Computed values

1. tetragonal Ca₂Mg₂GeSi (space group P4mm, tetragonal), hole transport: HSE06 + spin-orbit coupling thermoelectric power (TEP) at room temperature with doping of 1e+18 per cubic centimetre 537 μV K⁻¹, thermoelectric power (TEP) at room temperature with doping of 1e+19 per cubic centimetre 343 μV K⁻¹, thermoelectric power (TEP) at room temperature with doping of 1e+20 per cubic centimetre 173 μV K⁻¹, thermoelectric power (TEP) at room temperature with doping of 1e+21 per cubic centimetre 34 μV K⁻¹
2. rhombohedral In₂AlBN₄ (space group R3m, rhombohedral): HSE06 average volume per atom 12 Å³/atom
3. CoSbS (space group Pbca), (001) surface, ending in S over Co: r2SCAN average surface stress (fxx + fyy)/2 (positive in tension) 0.3 N/m
4. TlPdI2Br6 (space group P1): r2SCAN+rVV10 electron density-of-states effective mass 3.8 mₑ, electron effective density of states (Nc) at room temperature 1.9e+20 per cm³, separation between the lowest conduction band and the next one of the same spin 0.11 eV, effective mass of a hole (m*h) 1.3 mₑ, mdh* 1.7 mₑ, hole effective density of states (Nv) at room temperature 5.6e+19 per cm³
5. ErSi on 6H-SiC(0001̄): r2SCAN with HSE06 band edges (remark: this method failed its lab check; 4f levels left out) Schottky barrier Φn 1.95 eV, Schottky barrier Φp 0.96 eV
6. tetragonal Sc₂Mg₂Ti (space group I4/mmm, tetragonal): r2SCAN d ln μ/d ln V of the magnetic moment μ 1.27, B 53.5 GPa
7. Ba2NiPt (space group R3m): r2SCAN + spin-orbit coupling Ni orbital magnetic moment (spin quantization axis along a) 0.012 Bohr magnetons
8. orthorhombic CrCoSi(001) surface (space group Pnma, orthorhombic), terminated by Cr over Si: r2SCAN surface relaxation Δz of the outer Cr atoms (relative to the slab center, outward positive) -0.14 Å